| Crystal | Symmetry | Method | Remark | Result |
|---|---|---|---|---|
| La₂ScZn | P4mm, no. 99 | vdW-DF | - | cell volume V (4 atoms) 116.6 Å³ |
| Nd2ZnGa | Amm2 | DFT-r2SCAN | - | unit cell volume 206.0 Å³; number of formula units Z 2; volume per atom 25.75 Å³ |
| MgS | F-43m | DFT-r2SCAN | - | conventional cell volume (8 atoms) 180.7 Å³; volume per atom 22.59 Å³ |
| rock-salt CaTe | Fm-3m | LAK | - | volume of the unit cell 267.2 Å³; number of atoms in the cell 8 |
| CsSn2BS6 | P1 | DFT-r2SCAN | - | cell volume 261.6 Å³; number of atoms in the cell 10 |
| Ba₇Bi₄O | C2/m, no. 12 | r²SCAN+rVV10 | - | unit cell volume 1049 Å³; number of atoms in the cell 24 |
| CsRbLi₂TiSe₄ | P2, no. 3 | DFT-HSE06 | - | unit cell volume (9 atoms) 271.9 Å³ |
| K3HSe | Pm-3m | r²SCAN+rVV10 | - | unit cell volume 132.3 Å³; number of formula units Z 1 |
| CuAmO₂ | P6₃/mmc, no. 194 | r²SCAN+U | - | conventional cell volume 134.7 Å³; number of formula units Z 2 |
| CaF₂ | Fm-3m, no. 225 | SevenNet-l3i5+D3(BJ) (machine-learned potential) | - | cell volume 163.7 Å³; number of atoms in the cell 12 |
| Hg5Mg2Se7 | R-3m | DFT-r2SCAN | - | conventional cell volume (hexagonal axes) 962.7 Å³; number of formula units Z 3 |
| TiN | P-6m2, no. 187 | HISS | - | cell volume (2 atoms) 19.14 Å³; volume per atom 9.569 Å³ |
| Ti₆N | P-31m, no. 162 | DFT-r2SCAN | - | unit-cell volume 107.7 Å³; number of atoms in the cell 7 |
| K₁₁Nd₂As₃ | P-3m1, no. 164 | DFT-r2SCAN | - | unit cell volume 909.0 Å³; number of formula units Z 1 |
| PbSrSn₂O₆ | I-42m, no. 121 | MACE-MPA-0 (machine-learned potential) | - | volume of the conventional unit cell 276.6 Å³; number of atoms in the cell 20 |
| ordered Mo₀.₃₇₅W₀.₆₂₅N | C2/m, no. 12 | DFT-PBE | doubtful: the cells may differ in a second way, such as a distortion that only some of them made, so their differences needn't come from the stated change | unit cell volume 325.7 Å³; number of atoms in the cell 32 |